Simulation summary

Crystal & Symmetry & System & Functional & Result \\
\hline
Bi$_3$Te$_2$S$_2$ & C2/m & - & r²SCAN+rVV10 & density 6.99 g/cm3; decomposition energy ΔE$_d$ (compound minus competing phases) 146 meV atom⁻¹; cohesive energy 2.89 eV per atom; total DOS at the Fermi energy 0.44 per eV per atom \\
Sc$_2$MgCBi & P4/mmm & - & DFT-r2SCAN & Mg quadrupolar coupling constant C$_Q$ (absolute value) 22.5 MHz; max. NQR freq. (Mg) 6.76 MHz; principal component of the electric field gradient at the carbon site 1.72 ×10²¹ V/m²; EFG asymmetry parameter η at the C site 0.00; principal component of the electric field gradient at the bismuth site -12.7 ×10²¹ V/m²; EFG asymmetry parameter η at the Bi site 0.00 \\
MnB$_4$ (manganese tetraboride) & Pnnm & +2% equibiaxial strain in (100) & DFT-r2SCAN & density of electronic states g(E) within roughly 0.2 eV on either side of the Fermi level 0.111 states/eV per atom; spin polarization P close to the Fermi level 0.99 %; maximum spin magnetic moment on a single atom 0.790 Bohr magnetons \\
Mn2Co3Ge & P-3m1 & at 6 GPa & MACE-MPA-0 (machine-learned potential) & volume 11.5 Å^3/atom \\